Formula & Symmetry & Case & Method & Emission width at 300 K (electron capture at charge +1) [eV] \\
\hline
Dy2OS2 & P21/c & O on S's site, site 4e at 0.18 0.63 0.58 & r2SCAN with HSE06 band edges & 0.46 \\